Calculated properties

[r2SCAN] monoclinic MgWO4 [C2/m]: net moment = 0.00 μB/formula unit
[r2SCAN] monoclinic Sr3CaCr4O12 [Pm]: net moment = 0.00 μB/formula unit
[r2SCAN] trigonal In2Ge [P-3m1]: net moment = 0.00 μB/formula unit
[HISS] tetragonal CaVIrGe2 [I-4m2] (remark: another spin order may be lower): net moment = 2.02 μB/formula unit
[r2SCAN] rhombohedral Li7MgN3 [R-3m]: net moment = 0.00 μB/formula unit
[optB86b-vdW] rhombohedral Ba4P2I [R-3m]: net moment = 0.00 μB/formula unit
[r2SCAN] tetragonal LiLuO2 [I4_1/amd]: net moment = 0.00 μB/formula unit
[r²SCAN+U+rVV10] hexagonal TiH2Br3 [P6_3/mmc]: net moment = 0.00 μB/formula unit
[r2SCAN] monoclinic PtSi2P2 [C2/c]: net moment = 0.00 μB/formula unit
[HSE06] Cs2TlInF6 [Fm-3m]: net moment = 0.00 μB/formula unit
[r²SCAN+rVV10] tetragonal CdZnSi2P4 [I-4]: net moment = 0.00 μB/formula unit
[r2SCAN] tetragonal BaSmFe2O5 [P4/mmm] (remark: other calculations of this phase find no net moment): net moment = 14.22 μB/formula unit
[r²SCAN+rVV10] Tl2Cd3Br8 [R-3m]: net moment = 0.00 μB/formula unit
[r²SCAN+U] NiRhNbO6 [P42nm]: net moment = 0.00 μB/formula unit
[PBEsol] Na2RuO3 [C2/m] (remark: other calculations of this phase find no net moment): net moment = 1.98 μB/formula unit
[r²SCAN+rVV10] orthorhombic ZnAlAsSe [Pmn2_1]: net moment = 0.00 μB/formula unit
[r²SCAN+rVV10] rhombohedral NaTaN2 [R-3m]: net moment = 0.00 μB/formula unit
[vdW-DF-cx] monoclinic IrSbSe4 [C2/m]: net moment = 0.00 μB/formula unit
[r2SCAN] tetragonal Fe3Cr8S16 [P-4m2]: net moment = 10.00 μB/formula unit
[HSE06] orthorhombic WRh2Co [Ama2] (remark: another spin order may be lower): net moment = 1.53 μB/formula unit
[vdW-DF2] hexagonal Pd2Ge [P-62m]: net moment = 0.00 μB/formula unit
[r²SCAN+rVV10] tetragonal KSn2Br5 [I4/mcm]: net moment = 0.00 μB/formula unit
[r2SCAN] rhombohedral LaFeO3 [R-3c] (remark: other calculations of this phase find no net moment): net moment = 4.89 μB/formula unit
[r2SCAN] orthorhombic Ta2W2C3 [Pmc2_1]: net moment = 0.00 μB/formula unit
[r2SCAN] cubic K3Pt4Sn4 [I-43m]: net moment = 0.00 μB/formula unit
[r²SCAN+D4] 1T-TiSe2 [P-3m1]: net moment = 0.00 μB/formula unit
[PBE] tetragonal Ba2HfMnO6 [P4/mmm] (remark: not the ground state): net moment = 3.02 μB/formula unit
[LDA] tetragonal Ti3NbRu3Co [P4mm]: net moment = 0.00 μB/formula unit
[LDA] CoPd [Pmma]: net moment = 2.16 μB/formula unit
[r2SCAN] monoclinic PbZn16Si7O40 [Cm]: net moment = 0.00 μB/formula unit
[r²SCAN+rVV10] trigonal CuC5 [P-3m1]: net moment = 0.00 μB/formula unit
[r2SCAN] alpha-cristobalite GaPO4: net moment = 0.00 μB/formula unit